Simulation summary

r2SCAN+rVV10 run on trigonal Te finished: static bulk modulus = 20 GPa, bulk modulus at 0 K = 20 GPa, bulk modulus at 300 K = 17 GPa, heat capacity at constant pressure at 300 K = 25.0 J/(mol K), specific heat at 300 K = 0.196 J/(g K); vs observed: bulk modulus 23 GPa (298 K), heat capacity 25.1 J/(mol K) (hexagonal, 298 K)